Within DFT (r2SCAN), CN2Nb2Ta4 in C2, #5 is found to have a cell volume of 243.7 Å³ and a number of formula units Z of 2.
Within r²SCAN+rVV10, CPbSiSn in R3m, #160 is found to have a cell volume (hexagonal axes) of 238.7 Å³, a number of formula units Z of 3 and a volume per atom of 19.89 Å³.
tungsten hexachloride in R3m, #160 was studied in r²SCAN+rVV10, where its cell volume (hexagonal axes, Z = 3) equals 680.0 Å³ and its volume per atom equals 32.38 Å³.
Au12Bi16GeLa11 in P1, #1 was studied in HSEsol, where its cell volume (40 atoms) equals 1073 Å³.
Within DFT (PBEsol), Ga2MgMnRu4 in P4/mmm, #123 is found to have a cell volume (8 atoms) of 107.3 Å³.
AsMnNi6 in P4/mmm, #123 was studied in DFT (r2SCAN), where its cell volume (Z = 1) equals 89.76 Å³ and its volume per atom equals 11.22 Å³.
Within MACE-MPA-0 (machine-learned potential), AlGa6Sb7 in Imm2, #44 is found to have a cell volume (Z = 2) of 835.1 Å³.
Within PET-OMAD-S (machine-learned potential), CSb4Zr4 in I4/mmm, #139 is found to have a cell volume of 537.7 Å³ and a number of formula units Z of 2.
Within SevenNet-l3i5 (machine-learned potential), CPb9 in I-4, #82 (remark: doubtful: it relaxed to a cell whose proportions differ from the given one's by over 8%) is found to have a cell volume of 666.3 Å³, a number of atoms in the cell of 20 and a volume per atom of 33.31 Å³.
K3Np2O9Sr in P-3m1, #164 was studied in DFT (r2SCAN), where its cell volume (Z = 1) equals 246.3 Å³.
Al2GaN3 in Amm2, #38 was studied in DFT (PBEsol), where its cell volume equals 245.5 Å³, its number of atoms in the cell equals 24 and its volume per atom equals 10.23 Å³.
caesium hexafluorotitanate in Fm-3m, #225 was studied in PET-MAD-S 1.6 (machine-learned potential), where its cell volume equals 725.1 Å³, its number of formula units Z equals 4 and its volume per atom equals 20.14 Å³.
Within r²SCANh, BaS in P63/mmc is found to have a cell volume of 130.1 Å³, a number of formula units Z of 2 and a volume per atom of 32.52 Å³.
NaLi2As in P63/mmc was studied in DFT (r2SCAN), where its cell volume (8 atoms) equals 155.0 Å³ and its volume per atom equals 19.37 Å³.
Cu3O2Rb in C2/c, #15 was studied in DFT (r2SCAN), where its cell volume (24 atoms) equals 491.8 Å³.
Within DFT (r2SCAN), NbO2F in P4mm is found to have a cell volume (Z = 4) of 295.0 Å³.
Within SevenNet-l3i5 (machine-learned potential), CaCuLa in Cmcm, #63 is found to have a cell volume (Z = 4) of 364.3 Å³ and a volume per atom of 30.36 Å³.
Hf2SnS4Se2 in P-3m1 was studied in vdW-DF, where its cell volume equals 233.4 Å³ and its number of formula units Z equals 1.
Ag2Cl8NpPb in P-1, #2 was studied in r²SCAN+U, where its cell volume (12 atoms) equals 350.8 Å³ and its volume per atom equals 29.23 Å³.
MgSe2Zn in R3m, #160 was studied in DFT (PBEsol), where its cell volume (hexagonal axes) equals 290.4 Å³ and its number of formula units Z equals 3.
GaHgVZn in Pmmm, #47 was studied in DFT (PBEsol), where its cell volume (Z = 1) equals 61.40 Å³.
GaRbSi7Te12 in P1, #1 was studied in DFT (PBEsol), where its cell volume (Z = 1) equals 929.2 Å³.
PbCdSeTe in R3m was studied in PET-OMAD-S (machine-learned potential), where its cell volume (hexagonal axes) equals 330.3 Å³ and its number of atoms in the cell equals 12.
Within PET-OMat-S (machine-learned potential), Co5NiTa2Ti2 in P4mm, #99 is found to have a cell volume (10 atoms) of 132.6 Å³.